Simulation summary

compound & symmetry & theory & result \\
\hline
Mo3Te4 & R-3 & PET-MAD-S 1.6 (machine-learned potential) & unit-cell volume (hexagonal axes, 42 atoms) 1105 Å³; volume per atom 26.32 Å³ \\
Li5TaO5 & C2/m & r2SCAN meta-GGA & unit-cell volume 213.2 Å³; number of atoms in the cell 22 \\
ScTaO4 & Cmc21 & r2SCAN meta-GGA & unit-cell volume (Z = 4) 305.0 Å³; volume per atom 12.71 Å³ \\
dhcp palladium & - & vdW-DF2 & unit-cell volume 68.77 Å³; number of atoms in the cell 4 \\
BaTl2Ga2 & I4/mmm & r2SCAN meta-GGA & unit-cell volume 274.5 Å³; number of atoms in the cell 10 \\
BiZn4Sb7O16 & P1 & r2SCAN+rVV10 & unit-cell volume (Z = 1) 449.1 Å³ \\
NiMoF6 & R-3 & DFT (PBEsol) & unit-cell volume (hexagonal axes, Z = 3) 304.5 Å³ \\
BiCoF5 & C2/c & r2SCAN+U & unit-cell volume (Z = 4) 437.6 Å³ \\
FeNiB & P4/mbm & r2SCAN meta-GGA & unit-cell volume 106.4 Å³; number of atoms in the cell 12; volume per atom 8.870 Å³ \\
CuNbO3 & R3c & SevenNet-l3i5 (machine-learned potential) & unit-cell volume (hexagonal axes, 30 atoms) 345.6 Å³ \\
Sc2PdPt & P4/mmm & r2SCAN meta-GGA & unit-cell volume (16 atoms) 285.5 Å³ \\
Hf2Zr3NbN6 & P3m1 & PET-OMat-S (machine-learned potential) & unit-cell volume (Z = 1) 141.2 Å³ \\
Y3CuAl5 & P-62m & r2SCAN meta-GGA & unit-cell volume (Z = 1) 182.6 Å³; volume per atom 20.29 Å³ \\
Lu3ScS8 & P1 & DFT (PBEsol) & unit-cell volume (Z = 1) 244.9 Å³ \\
MgZr3Cu2NiAl2 & Amm2 & r2SCAN meta-GGA & unit-cell volume (18 atoms) 302.2 Å³; volume per atom 16.79 Å³ \\
Cd6Zn3HgSe2Te8 & C2 & Stillinger-Weber (force field) & unit-cell volume 1236 Å³; number of atoms in the cell 40; volume per atom 30.90 Å³ \\